DFT results

- RaMo3Sb3 (P6_3/m, No. 176), double counting: fixed, kelvin: 600: PBEsol+DMFT at 600 K with a fixed double counting magnetic-ion contribution to the states at the poorer edge of the DMFT gap (0 if there is no gap or a wide band sets it) 0.0 %
- Cs2NaVO4 (P21/m): r2SCAN+rVV10 E_f -2.43 eV/atom
- wurtzite boron phosphide, at 8 GPa: DFT (PBEsol) elastic constant C13 46.46 GPa, elastic constant C33 520.0 GPa, elastic constant C44 138.2 GPa, Poisson's ratio (Hill) 0.164, polycrystalline longitudinal elastic wave velocity vl 11.70 km/s, transverse acoustic velocity vT in polycrystalline form 7.420 km/s; vs measured: BP (F-43m) at ambient pressure: Poisson's ratio 0.19
- 2H delafossite copper aluminum oxide: DFT (r2SCAN) computed width of the largest electronic gap close to EF 2.125 eV, computed occupied-unoccupied gap 2.125 eV
- InGaN2 (R3m): DFT (PBEsol) Voigt–Reuss–Hill shear modulus 70.02 GPa, Young's modulus (Voigt–Reuss–Hill average) 182.6 GPa, elastic constant C11 262.1 GPa, elastic constant C12 100.6 GPa, elastic constant C13 88.43 GPa
- NaCa3Cd4 (P4/mmm, No. 123): DFT (r2SCAN) net spin moment 0.00 μB per atom
- KTaF6 (potassium hexafluorotantalate) (F-43m, No. 216): r2SCAN+rVV10 bulk modulus 11 GPa
- Ac2Rh3Zn (R-3m): DFT (r2SCAN) ρ_calc 11.33 g/cm3, formation energy ΔEcp relative to the most competing phases 55 meV/atom, cohesive energy 4.75 eV/atom, density of states at the Fermi level 0.50 per eV per atom
- Lu4Co3 (I-43d, No. 220): DFT (r2SCAN) net spin moment 0.00 μB per atom
- SnNbS4 (P-3m1, No. 164): DFT (r2SCAN) E_f -0.80 eV/atom
- CsMoO3F (Cm, No. 8): at 0 K, r2SCAN maximum rij^S 17.57 pm/V, n³r^S in the optimum orientation 125.4 pm/V, maximum ratio of clamped n³r to the dielectric constant in the field direction 12.75 pm/V
- InB3N4 (P-43m): PET-OMat-S (machine-learned potential) minimum optical phonon frequency ω_min at the Γ point (imaginary modes negative) 245.7 cm⁻¹